Simulation summary

tetragonal Rb₂CrCl₄ (I4/mmm) | r2SCAN meta-GGA | total magnetic moment per formula unit: 4.00 μB
Ba4AcAsS4 (I4/m) | r2SCAN+rVV10 | total magnetic moment per formula unit: 0.00 μB
orthorhombic BaCu(CO₃)F₂ (Pbcm) | r2SCAN meta-GGA | total magnetic moment per formula unit: 1.00 μB
tetragonal FeCo₂In (P4/mmm) | DFT (PBEsol) (remark: another spin order may be lower) | total magnetic moment per formula unit: 5.06 μB
tetragonal UAs₂ (P4/nmm) | PBE0 (remark: in its own antiferromagnetic order) | total magnetic moment per formula unit: 0.00 μB
monoclinic C₈H₅NiS₅ (P2₁) | DFT (PBEsol) (remark: other calculations of this phase find no net moment) | total magnetic moment per formula unit: 1.00 μB
Lu6TcO12 (R-3) | r2SCAN meta-GGA (remark: the magnetic order is undecided) | total magnetic moment per formula unit: 1.00 μB
tetragonal Y₃Ge₂ (P4/mbm) | optB86b-vdW | total magnetic moment per formula unit: 0.00 μB
CaGa2As2 (R-3m) | DFT (PBE) | total magnetic moment per formula unit: 0.00 μB
C8H18N2O12Se2V2 (P-1) | r2SCAN+U+rVV10 | total magnetic moment per formula unit: 0.00 μB
trigonal CuGaO₂ (P3m1) | DFT (PBEsol) | total magnetic moment per formula unit: 0.13 μB
tetragonal AcTa₂O₆ (P4/mmm) | optB88-vdW | total magnetic moment per formula unit: 0.00 μB
monoclinic Ag₂Co₂NpS₆ (C2/m) | r2SCAN meta-GGA | total magnetic moment per formula unit: 3.00 μB
orthorhombic Ni₂RuPt₃ (Cmmm) | r2SCAN meta-GGA | total magnetic moment per formula unit: 3.21 μB
rhombohedral Na₃GaF₆ (R3) | r2SCAN meta-GGA | total magnetic moment per formula unit: 0.00 μB
orthorhombic AuInTeSe (Pbam) | DFT (PBEsol) | total magnetic moment per formula unit: 0.00 μB